r²SCAN run on LiMg2InS4 (P2/m, No. 10) finished: magnetic moment = 0.00 μB/formula unit
r²SCAN run on Fe5OsAl2 (P42/mcm, No. 132) finished: magnetic moment = 13.0 μB/formula unit